monoclinic Sr2NbMoO6 (No. 14) / DFT (r2SCAN) / largest atomic magnetic moment: 1.40 Bohr magnetons / spontaneous magnetization: 0.00 T
monoclinic Ni4MnO6 (No. 12) / r2SCAN+U / largest atomic magnetic moment: 2.78 Bohr magnetons / spontaneous magnetization: 0.00 T / energy by which FM order is favored over the best competing order: -51.2 meV per magnetic atom
triclinic CuAuO(SeO3) (No. 2) / r2SCAN+rVV10 / largest atomic magnetic moment: 0.64 Bohr magnetons / spontaneous magnetization: 0.00 T / energy by which FM order is favored over the best competing order: -4 meV per magnetic atom
ZrTaMn4 (R3m) / DFT (r2SCAN) / largest atomic magnetic moment: 3.03 Bohr magnetons / spontaneous magnetization: 0.58 T / magnitude of the spin polarisation of the Fermi-level density of states: 21 %
rhombohedral Ni3IrO6 (No. 146) / DFT (r2SCAN) / largest atomic magnetic moment: 1.37 Bohr magnetons / spontaneous magnetization: 0.36 T
triclinic CaAg24Mg7F48 (No. 2) / DFT (r2SCAN) (remark: the magnetic order is undecided) / largest atomic magnetic moment: 0.55 Bohr magnetons / spontaneous magnetization: 0.09 T / energy by which FM order is favored over the best competing order: 0.0 meV per magnetic atom
USi2 (I41/amd) / DFT (r2SCAN) (remark: the magnetic order is undecided) / largest atomic magnetic moment: 2.15 Bohr magnetons / spontaneous magnetization: 0.00 T / magnitude of the spin polarisation of the Fermi-level density of states: 0.00 % / energy by which FM order is favored over the best competing order: -2 meV per magnetic atom
monoclinic Zn3NiTe5 (No. 6) / r2SCAN+rVV10 / largest atomic magnetic moment: 0.47 Bohr magnetons / spontaneous magnetization: 0.00 T / magnitude of the spin polarisation of the Fermi-level density of states: 1 % / energy by which FM order is favored over the best competing order: -7 meV per magnetic atom
NiPtGeO5 (Pnnm) / r2SCAN+U / largest atomic magnetic moment: 1.67 Bohr magnetons / spontaneous magnetization: 0.00 T / energy by which FM order is favored over the best competing order: -8 meV per magnetic atom
monoclinic NiCr2ZrO6 (No. 13) / r2SCAN+U+rVV10 / largest atomic magnetic moment: 2.39 Bohr magnetons / spontaneous magnetization: 0.00 T / energy by which FM order is favored over the best competing order: -38 meV per magnetic atom
spiroffite-type Co2Te3O8 / r2SCAN+U / largest atomic magnetic moment: 2.59 Bohr magnetons / spontaneous magnetization: 0.00 T / energy by which FM order is favored over the best competing order: -15 meV per magnetic atom
tetragonal TaFeC (No. 123) / DFT (r2SCAN) / largest atomic magnetic moment: 2.35 Bohr magnetons / spontaneous magnetization: 0.00 T / magnitude of the spin polarisation of the Fermi-level density of states: 0.00 % / energy by which FM order is favored over the best competing order: -8 meV per magnetic atom
trigonal MnCu2P2 (No. 164) / DFT (r2SCAN) / largest atomic magnetic moment: 3.76 Bohr magnetons / spontaneous magnetization: 0.55 T / magnitude of the spin polarisation of the Fermi-level density of states: 47 % / energy by which FM order is favored over the best competing order: 81 meV per magnetic atom
Mn3Fe9O16 (Pm) / r2SCAN+U / largest atomic magnetic moment: 4.15 Bohr magnetons / spontaneous magnetization: 0.79 T / energy by which FM order is favored over the best competing order: -176 meV per magnetic atom
La2CuSiN4 (P-1) / DFT (r2SCAN) (remark: the magnetic order is undecided) / largest atomic magnetic moment: 0.08 Bohr magnetons / spontaneous magnetization: 0.00 T / magnitude of the spin polarisation of the Fermi-level density of states: 18 % / energy by which FM order is favored over the best competing order: 0.0 meV per magnetic atom
triclinic TlBiNiMnO6 (No. 2) / r2SCAN+U / largest atomic magnetic moment: 2.73 Bohr magnetons / spontaneous magnetization: 0.52 T / energy by which FM order is favored over the best competing order: 17 meV per magnetic atom
monoclinic VSbO4Se (No. 4) / r2SCAN+U+rVV10 / largest atomic magnetic moment: 1.53 Bohr magnetons / spontaneous magnetization: 0.00 T / energy by which FM order is favored over the best competing order: -3 meV per magnetic atom
YCo2GaC (Cmcm) / DFT (r2SCAN) / largest atomic magnetic moment: 0.66 Bohr magnetons / spontaneous magnetization: 0.00 T / magnitude of the spin polarisation of the Fermi-level density of states: 0.00 % / energy by which FM order is favored over the best competing order: -8 meV per magnetic atom
tetragonal Tl3FeCl5 (No. 140) / DFT (r2SCAN) / largest atomic magnetic moment: 3.38 Bohr magnetons / spontaneous magnetization: 0.00 T / energy by which FM order is favored over the best competing order: -1 meV per magnetic atom
orthorhombic Al2VS4 (No. 62) / r2SCAN+rVV10 / largest atomic magnetic moment: 2.37 Bohr magnetons / spontaneous magnetization: 0.00 T / energy by which FM order is favored over the best competing order: -14 meV per magnetic atom
hexagonal Ba3Fe2TeO9 (No. 186) / r2SCAN+U / largest atomic magnetic moment: 3.85 Bohr magnetons / spontaneous magnetization: 0.00 T / energy by which FM order is favored over the best competing order: -235 meV per magnetic atom
trigonal Ra3Sc2IrO9 (No. 164) / DFT (r2SCAN) (remark: the magnetic order is undecided) / largest atomic magnetic moment: 1.08 Bohr magnetons / spontaneous magnetization: 0.00 T
Cu5O2(AsO4)2 (P-1) / r2SCAN+U+rVV10 / largest atomic magnetic moment: 0.70 Bohr magnetons / spontaneous magnetization: 0.00 T / energy by which FM order is favored over the best competing order: -11.5 meV per magnetic atom
Ba2VO4 (P21/c) / r2SCANh (remark: the magnetic order is undecided) / largest atomic magnetic moment: 0.69 Bohr magnetons / spontaneous magnetization: 0.10 T / energy by which FM order is favored over the best competing order: -1 meV per magnetic atom